At the CHGNet 0.3.0 (machine-learned potential) level, CaCo2As2 (space group No. 139) shows a unit-cell volume (10 atoms) of 165.2 Å³.
According to HSE, BaIr2Ni (space group R3m) has a unit-cell volume (hexagonal axes, 12 atoms) of 267.4 Å³ and a volume per atom of 22.28 Å³.
At the optB86b-vdW level, MgHf2Au3 (space group No. 123) shows a unit-cell volume of 111.2 Å³ and a number of formula units Z of 1.
According to GGA-PBEsol, YAl3 (space group No. 166) has a unit-cell volume (hexagonal axes) of 225.4 Å³ and a number of atoms in the cell of 12.
At the PET-MAD-S 1.6 (machine-learned potential) level, Li2MgTl (space group No. 225) shows a unit-cell volume (Z = 4) of 299.9 Å³.
At the r²SCAN level, Cr3Rh7 (space group No. 12) shows a unit-cell volume (Z = 2) of 271.4 Å³ and a volume per atom of 13.57 Å³.
According to r²SCAN, LiLa5S8 (space group No. 82) has a unit-cell volume (Z = 2) of 664.2 Å³ and a volume per atom of 23.72 Å³.
At the MACE-MPA-0 (machine-learned potential) level, K4Na4O2ICl3 (space group Amm2) shows a unit-cell volume of 791.1 Å³ and a number of formula units Z of 2.